Computed values

formula & space group & method & remark & formation enthalpy [eV per atom] & lab value \\
\hline
Cu$_4$O$_{32}$SeW$_7$Y$_4$ & P1, triclinic & HSE06 hybrid DFT & - & -2.17 & - \\
rock-salt TaC & Fm-3m & r2SCAN0 & - & -0.75 & formation enthalpy -140 kJ/mol (fcc metal sublattice, 298 K) \\
Bi$_2$CoTi$_4$ & I4/mcm, tetragonal & r2SCAN meta-GGA & - & -0.33 & - \\
Br$_3$RbV & P6$_3$/mmc, hexagonal & DFT (PBEsol) & not the ground state & -1.32 & - \\
Pd4AuSn & C2/m & r2SCAN meta-GGA & - & -0.34 & - \\
CrNi$_3$S$_2$Se$_2$ & Cmm2, orthorhombic & r2SCAN meta-GGA & - & -0.49 & - \\
Hf$_4$NiSb & P4/mcc, tetragonal & DFT (PBEsol) & - & -0.37 & - \\
Al$_3$Te$_5$ & Pmma, orthorhombic & r2SCAN meta-GGA & - & -0.51 & - \\
ScMnZn4 & F-43m & r2SCAN meta-GGA & - & -0.25 & - \\
Ti2Co3Ga & R-3m & RPA@r2SCAN & doubtful: it includes the strain energy of another functional's geometry & -0.31 & - \\
CScTeY & P6$_3$mc, hexagonal & r2SCAN meta-GGA & - & -1.03 & - \\
K$_3$SbTe$_6$Tm$_2$ & C2/m, monoclinic & r2SCAN+rVV10 & - & -1.29 & - \\
F$_6$SnZn & R$\bar{3}$, rhombohedral & r2SCAN+rVV10 & - & -2.73 & - \\
AgAs$_2$Y & P4/nmm, tetragonal & r2SCAN meta-GGA & - & -0.86 & - \\
SnGe3 & P-4m2 & DFT (PBEsol) & - & 0.05 & - \\
Ag$_4$In$_2$Mg & P6$_3$/mmc, hexagonal & r2SCAN meta-GGA & - & -0.06 & - \\